Simulation summary

Compound	Space group	System	Functional	Result
ordered In$_{0.6}$Ga$_{0.4}$As	C2, #5	+2.4% equibiaxial strain in (100)	r²SCAN	energy relative to the unstrained cell 9.191 meV/atom; mean in-plane stress, positive in tension 2.323 GPa
AuAg(11$\bar{2}$0) slab	P$\bar{6}$m2, #187	thickness t = 8.6 Å	WC	density of states within about 0.2 eV of the Fermi level 0.345 states/eV per atom
CuAu-ordered GaAs$_{0.5}$P$_{0.5}$	P$\bar{4}$m2, #115	Ga vacancy	r²SCAN with HSE06 band edges	zero phonon line (hole capture at charge -3) 1.15 eV; relaxation energy (hole capture at charge -3) 0.17 eV; mean phonon energy (hole capture at charge -3) 24 meV; lower bound on the Huang Rhys factor (hole capture at charge -3) 7.1; classical barrier to nonradiative capture (hole capture at charge -3) 1.44 eV; emission peak if radiative (hole capture at charge -3) 0.98 eV
Sr4Al6O13	I-43m	-	r²SCAN	magnetic moment 0.00 μB/atom
Ba$_2$MgBi$_2$	Ibam, #72	-	r²SCAN shifted to the HSE06 gap + spin-orbit coupling	refractive index at 589 nm (along a) 3.69; refractive index at 589 nm (along b) 3.50; refractive index at 589 nm (along c) 3.32
PdAu$_4$Zn	C2/m, #12	-	r²SCAN	mean Bader charge (Pd) -0.01 e; mean Bader charge (Au) -0.17 e; mean Bader charge (Zn) 0.71 e
CaPtGe$_2$	Cmcm, #63	-	r²SCAN	mean Bader basin volume (Ca) 13.5 Å³; mean Bader basin volume (Pt) 24.8 Å³; mean Bader basin volume (Ge) 20.2 Å³
Cs3NaMn2I9	P-3m1	-	r²SCAN+U+rVV10	mean Bader charge (Cs) 0.85 e; mean Bader charge (Na) 0.85 e; mean Bader charge (Mn) 1.22 e; mean Bader charge (I) -0.65 e